Simulation summary

formula; space group; functional; harmonic heat capacity at 298 K by a learned potential [J/(mol K)]
PdHf2O5; C2; PET-MAD, harmonic, at constant volume, on a structure that the potential relaxed and DFT didn't; 152.8